Calculated properties

formula & space group & functional & difference in reflectivity between polarization directions at a wavelength of 633 nm [points] & imaginary part of the interband dielectric function averaged over 800–2500 nm & average 700–1350 nm optical absorption per particle volume for a small spherical nanoparticle in water [μm² per μm³] & average 400–700 nm optical absorption per particle volume for a small spherical nanoparticle in water [μm² per μm³] \\
\hline
Sr2IrO4 & I41/acd & r²SCAN & 1 & 0.4 & 10.5 & 11.5 \\
NiAlSi & F-43m & r²SCAN & 0 & 6.8 & 4.8 & 20.0 \\
MgTi$_3$N$_4$ & Pm-3m, No. 221 & r²SCAN & 0 & 4.1 & 21.4 & 12.8 \\